LAK gives ordered Sr0.5Ca0.5Pd2P2 in No. 65 (remark: doubtful: it includes the strain energy of another functional's geometry) an energy of mixing from SrPd2P2 and CaPd2P2 in the I4/mmm structure of 3.991 meV/atom.